Simulation summary

crystal & space group & system & theory & remark & result \\
\hline
monoclinic PdSnSe3 & C2/m & hole transport & r2SCAN + spin-orbit coupling & The undoped crystal's own electrons and holes change the coefficient by 10 μV/K or more up to 10¹⁹ per cm³ at 900 K, and the second set's often at heavier doping and lower temperature too. Those values hang on the gap, and on giving electrons and holes the same relaxation time. r2SCAN usually makes a gap too narrow & peak thermoelectric power factor per relaxation time at 300 K 4.5 ×10¹⁰ W/(m K² s); peak thermoelectric power factor per relaxation time at 600 K 9.8 ×10¹⁰ W/(m K² s) \\
SrTa2O6 & P4/mmm & electrons & r2SCAN + spin-orbit coupling & - & peak thermoelectric power factor per relaxation time at 300 K 7.0 ×10¹⁰ W/(m K² s); peak thermoelectric power factor per relaxation time at 600 K 21 ×10¹⁰ W/(m K² s); peak thermoelectric power factor per relaxation time at 900 K 35 ×10¹⁰ W/(m K² s) \\
Hf3Pt4Bi2Sb2 & I-42m & holes & r2SCAN + spin-orbit coupling & The undoped crystal's own electrons and holes change the coefficient by 10 μV/K or more up to 10¹⁸ per cm³ at 600 K and up to 10¹⁹ at 900 K, and the second set's often at heavier doping and lower temperature too. Those values, of which some even have their sign reversed, hang on the gap, and on giving electrons and holes the same relaxation time. HSE06 gives these bands a gap of 0.71 eV & peak thermoelectric power factor per relaxation time at 300 K 11 ×10¹⁰ W/(m K² s); peak thermoelectric power factor per relaxation time at 600 K 29 ×10¹⁰ W/(m K² s); peak thermoelectric power factor per relaxation time at 900 K 43 ×10¹⁰ W/(m K² s) \\
PbFCl-type praseodymium oxide chloride & P4/nmm & hole transport & DFT-HSE06 & - & peak thermoelectric power factor per relaxation time at 300 K 41 ×10¹⁰ W/(m K² s); peak thermoelectric power factor per relaxation time at 600 K 58 ×10¹⁰ W/(m K² s); peak thermoelectric power factor per relaxation time at 900 K 66 ×10¹⁰ W/(m K² s) \\
NaSrAs & P-62m & electrons & r2SCAN + spin-orbit coupling & - & peak thermoelectric power factor per relaxation time at 300 K 3.4 ×10¹⁰ W/(m K² s); peak thermoelectric power factor per relaxation time at 600 K 12 ×10¹⁰ W/(m K² s); peak thermoelectric power factor per relaxation time at 900 K 23 ×10¹⁰ W/(m K² s) \\
hexagonal YAgSi & P-62m & hole transport & HSE06 + spin-orbit coupling & - & peak thermoelectric power factor per relaxation time at 300 K 7.4 ×10¹⁰ W/(m K² s); peak thermoelectric power factor per relaxation time at 600 K 15 ×10¹⁰ W/(m K² s); peak thermoelectric power factor per relaxation time at 900 K 21 ×10¹⁰ W/(m K² s) \\
orthorhombic Lu2ZrO5 & Cmcm & electrons as charge carriers & r2SCAN + spin-orbit coupling & - & peak thermoelectric power factor per relaxation time at 300 K 4.1 ×10¹⁰ W/(m K² s); peak thermoelectric power factor per relaxation time at 600 K 14 ×10¹⁰ W/(m K² s); peak thermoelectric power factor per relaxation time at 900 K 25 ×10¹⁰ W/(m K² s) \\
Ca3SiO & Pnma & electrons & HSE06 + spin-orbit coupling & - & peak thermoelectric power factor per relaxation time at 600 K 13 ×10¹⁰ W/(m K² s); peak thermoelectric power factor per relaxation time at 900 K 22 ×10¹⁰ W/(m K² s) \\
tetragonal bismuth oxysulphide (Bi2O2S) & I4/mmm & electrons as charge carriers & HSE06 + spin-orbit coupling & - & peak thermoelectric power factor per relaxation time at 300 K 3.6 ×10¹⁰ W/(m K² s); peak thermoelectric power factor per relaxation time at 600 K 13 ×10¹⁰ W/(m K² s); peak thermoelectric power factor per relaxation time at 900 K 26 ×10¹⁰ W/(m K² s) \\
cubic Ga8As7P & F-43m & electrons as charge carriers & r2SCAN + spin-orbit coupling & - & peak thermoelectric power factor per relaxation time at 300 K 11 ×10¹⁰ W/(m K² s); peak thermoelectric power factor per relaxation time at 600 K 34 ×10¹⁰ W/(m K² s); peak thermoelectric power factor per relaxation time at 900 K 70 ×10¹⁰ W/(m K² s) \\
rhombohedral NaScS2 & R-3m & electrons as charge carriers & HSE06 + spin-orbit coupling & - & peak thermoelectric power factor per relaxation time at 300 K 15 ×10¹⁰ W/(m K² s); peak thermoelectric power factor per relaxation time at 600 K 40 ×10¹⁰ W/(m K² s); peak thermoelectric power factor per relaxation time at 900 K 72 ×10¹⁰ W/(m K² s) \\
La6Al2GeS14 & P3 & holes & r2SCAN + spin-orbit coupling & - & peak thermoelectric power factor per relaxation time at 300 K 4.9 ×10¹⁰ W/(m K² s); peak thermoelectric power factor per relaxation time at 600 K 12 ×10¹⁰ W/(m K² s); peak thermoelectric power factor per relaxation time at 900 K 16 ×10¹⁰ W/(m K² s) \\
defect chalcopyrite HgAl2Se4 & I-4 & electrons as charge carriers & r2SCAN + spin-orbit coupling & - & peak thermoelectric power factor per relaxation time at 300 K 3.0 ×10¹⁰ W/(m K² s); peak thermoelectric power factor per relaxation time at 600 K 11 ×10¹⁰ W/(m K² s); peak thermoelectric power factor per relaxation time at 900 K 21 ×10¹⁰ W/(m K² s) \\
monoclinic sodium aluminium diphosphate (NaAlP2O7) & P21/c & electrons as charge carriers & HSE06 + spin-orbit coupling & - & peak thermoelectric power factor per relaxation time at 300 K 3.0 ×10¹⁰ W/(m K² s); peak thermoelectric power factor per relaxation time at 600 K 8.1 ×10¹⁰ W/(m K² s); peak thermoelectric power factor per relaxation time at 900 K 15 ×10¹⁰ W/(m K² s) \\
orthorhombic CuPSe & Pnma & hole transport & r2SCAN + spin-orbit coupling & The undoped crystal's own electrons and holes change the coefficient by 10 μV/K or more up to 10²¹ per cm³ at 300 K, up to 10²¹ at 600 K and up to 10²¹ at 900 K, and the second set's often at heavier doping and lower temperature too. Those values, of which some even have their sign reversed, hang on the overlap, and on giving electrons and holes the same relaxation time. r2SCAN can close a real gap & peak thermoelectric power factor per relaxation time at 300 K 2.6 ×10¹⁰ W/(m K² s); peak thermoelectric power factor per relaxation time at 600 K 4.2 ×10¹⁰ W/(m K² s); peak thermoelectric power factor per relaxation time at 900 K 4.6 ×10¹⁰ W/(m K² s) \\
tetragonal CaZrV2O8 & I-4m2 & electrons as charge carriers & HSE06 + spin-orbit coupling & - & peak thermoelectric power factor per relaxation time at 300 K 4.0 ×10¹⁰ W/(m K² s); peak thermoelectric power factor per relaxation time at 600 K 11 ×10¹⁰ W/(m K² s); peak thermoelectric power factor per relaxation time at 900 K 19 ×10¹⁰ W/(m K² s) \\
triclinic CdC2O2N2H6I2 & P-1 & hole transport & HSE06 + spin-orbit coupling & - & peak thermoelectric power factor per relaxation time at 300 K 20 ×10¹⁰ W/(m K² s); peak thermoelectric power factor per relaxation time at 600 K 28 ×10¹⁰ W/(m K² s); peak thermoelectric power factor per relaxation time at 900 K 32 ×10¹⁰ W/(m K² s) \\
orthorhombic strontium hafnium oxide (SrHfO3) & Imma & hole transport & r2SCAN + spin-orbit coupling & - & peak thermoelectric power factor per relaxation time at 300 K 32 ×10¹⁰ W/(m K² s); peak thermoelectric power factor per relaxation time at 600 K 58 ×10¹⁰ W/(m K² s); peak thermoelectric power factor per relaxation time at 900 K 68 ×10¹⁰ W/(m K² s) \\
cubic In7AlP8 & F-43m & electrons as charge carriers & r2SCAN + spin-orbit coupling & - & peak thermoelectric power factor per relaxation time at 300 K 1.5 ×10¹⁰ W/(m K² s); peak thermoelectric power factor per relaxation time at 600 K 9.1 ×10¹⁰ W/(m K² s); peak thermoelectric power factor per relaxation time at 900 K 30 ×10¹⁰ W/(m K² s) \\
Zn2SnSiN4 & Pmn21 & electrons & HSE06 + spin-orbit coupling & - & peak thermoelectric power factor per relaxation time at 300 K 2.0 ×10¹⁰ W/(m K² s); peak thermoelectric power factor per relaxation time at 600 K 5.6 ×10¹⁰ W/(m K² s); peak thermoelectric power factor per relaxation time at 900 K 10 ×10¹⁰ W/(m K² s) \\
monoclinic Zn2Si2SbAs3 & C2 & electrons as charge carriers & r2SCAN + spin-orbit coupling & - & peak thermoelectric power factor per relaxation time at 300 K 14 ×10¹⁰ W/(m K² s); peak thermoelectric power factor per relaxation time at 600 K 52 ×10¹⁰ W/(m K² s); peak thermoelectric power factor per relaxation time at 900 K 95 ×10¹⁰ W/(m K² s) \\
rhombohedral calcium hexafluoroplatinate(IV) (CaPtF6) & R-3 & electrons as charge carriers & r2SCAN + spin-orbit coupling & The electrons are so heavy that they may hop rather than move in bands, which the calculation assumes & peak thermoelectric power factor per relaxation time at 300 K 20 ×10¹⁰ W/(m K² s); peak thermoelectric power factor per relaxation time at 600 K 19 ×10¹⁰ W/(m K² s); peak thermoelectric power factor per relaxation time at 900 K 15 ×10¹⁰ W/(m K² s) \\
SnSe3 & P21/m & electrons & HSE06 + spin-orbit coupling & - & peak thermoelectric power factor per relaxation time at 300 K 5.2 ×10¹⁰ W/(m K² s); peak thermoelectric power factor per relaxation time at 600 K 14 ×10¹⁰ W/(m K² s); peak thermoelectric power factor per relaxation time at 900 K 14 ×10¹⁰ W/(m K² s) \\
monoclinic KNa3WO5 & C2/m & hole transport & HSE06 + spin-orbit coupling & The holes are so heavy that they may hop rather than move in bands, which the calculation assumes & peak thermoelectric power factor per relaxation time at 300 K 9.6 ×10¹⁰ W/(m K² s); peak thermoelectric power factor per relaxation time at 600 K 10 ×10¹⁰ W/(m K² s); peak thermoelectric power factor per relaxation time at 900 K 10 ×10¹⁰ W/(m K² s) \\